When InGaN2 in P3m1 is calculated with DFT-HSE06, the cell volume (4 atoms) is 53.52 Å³.
When Fe3Ni2 in Immm is calculated with DFT-r2SCAN, the unit cell volume (10 atoms) is 114.2 Å³.
When SnCSi6 in P-42m is calculated with DFT-r2SCAN, the cell volume is 149.6 Å³ and the number of atoms in the cell is 8.
When LaNiAl3 in I4mm is calculated with r2SCAN+rVV10, the cell volume V is 191.0 Å³, the number of atoms in the cell is 10 and the volume per atom is 19.10 Å³.
We ran DFT-r2SCAN on C15 LaNi2 in Fd-3m and found that its cell volume V is 391.2 Å³, its number of formula units Z is 8 and its volume per atom is 16.30 Å³.
We ran r2SCAN+rVV10 on Ag2ZnGeTe4 in I-4 and found that its conventional cell volume (16 atoms) is 479.4 Å³.
We ran MACE-MPA-0+D3(BJ) (machine-learned potential) on In4Sb3P in P-43m and found that its cell volume is 258.4 Å³ and its number of formula units Z is 1.
When Al4N3P in P3m1 is calculated with DFT-r2SCAN, the unit cell volume is 99.78 Å³ and the number of atoms in the cell is 8.